Rb2SnH4 (P2_1/m)
functional: hybrid DFT (HSE06)
calculated minimum direct band gap: 2.79 eV
calculated band gap with SOC: 2.78 eV
calculated direct gap Eg,dir with spin-orbit coupling included: 2.78 eV

PbFCl-type HoSF, (100) surface plane, 7.5 Å film
functional: DFT (r2SCAN)
remark: doubtful: the cell isn't fully relaxed
maximum local spin moment: 3.913 μB

TiFe2Ge (Fm-3m), on the lattice of HfFe2Ge
functional: r²SCAN+SOC
remark: doubtful: the run may have ended in a false, metastable or unconverged electronic or spin state
magnetic moment per atom: 0.80 μ_B/atom

Zn3(BO3)2 (P-1), conduction electrons
functional: r²SCAN with spin–orbit coupling
Seebeck coefficient α for a doping density of 1e+18/cm³ at 600 K: -481 μV K⁻¹
Seebeck coefficient α for a doping density of 1e+19/cm³ at 600 K: -286 μV K⁻¹
Seebeck coefficient α for a doping density of 1e+20/cm³ at 600 K: -116 μV K⁻¹

Sr8Sb5I (I-4)
functional: r²SCAN+rVV10
shear modulus: 21.6 GPa
Young modulus: 53.5 GPa
lateral contraction ratio ν: 0.24
volumetric mass density: 4.79 g/cc
bulk modulus (K): 33.7 GPa
elastic anisotropy (universal index): 0.25

TeSe5 (P1)
functional: r²SCAN+rVV10
formation enthalpy: 0.02 eV/atom

C2H2BClF3N (P-1)
functional: r²SCAN+rVV10
NN C–H separation: 1.09 Å
NN C–N separation: 1.14 Å
NN B–F separation: 1.37 Å
NN C–Cl separation: 1.78 Å

Ca4IrGa12 (Im-3m)
functional: DFT (r2SCAN)
formation enthalpy: -0.43 eV/atom

Fm-3m Ni(111) on P63/mmc BN(0001)
functional: r²SCAN+rVV10 with HSE06 band edges
remark: this method failed a lab check: a barrier's change between two metals on one substrate
φBn: 2.21 eV
φBp: 3.30 eV

W24Mo7Sn (Fm-3m)
functional: DFT (PBEsol)
shear modulus: 143 GPa
Young modulus: 372 GPa

C7H4F2Se (P2_1/m), at 0.5 GPa
functional: r²SCAN+D4
remark: doubtful
hole effective mass mh* harmonically averaged over directions: 4.825 m_0

Ag2HfI8 (C2/m)
functional: r²SCAN+rVV10
convex hull distance ΔE_hull: 60 meV per atom
cohesive energy of the solid: 2.74 eV/atom
volumetric mass density: 5.28 g/cc
formation enthalpy with spin-orbit coupling: -0.491 eV/atom

NaRaY(BO3)2 (R-3)
functional: DFT (r2SCAN)
mean net atomic charge of Na from Bader analysis: 0.89 e
mean net atomic charge of Ra from Bader analysis: 1.66 e
mean net atomic charge of Y from Bader analysis: 2.28 e
mean net atomic charge of B from Bader analysis: 2.40 e
mean net atomic charge of O from Bader analysis: -1.61 e

L12 Ni3Pt, dilute Sc impurity
functional: DFT (r2SCAN)
remark: it replaces Ni
solution energy referenced to the solute chemical potential at saturation: 1.69 eV
volume change ΔV: 7.6 Å³ per solute atom
impurity moment μ_imp: -0.1 μB

FeTiTe (F-43m), at 300 K
functional: DFT (r2SCAN)
frequency at 50% cumulative lattice thermal conductivity for 100 nm grains: 115 cm⁻¹
frequency at 90% cumulative lattice thermal conductivity for 100 nm grains: 256 cm⁻¹

Cs2SnHgBr6 (R-3)
functional: MACE-MPA-0+D3(BJ) (machine-learned potential)
V/N: 37.0 Å^3/atom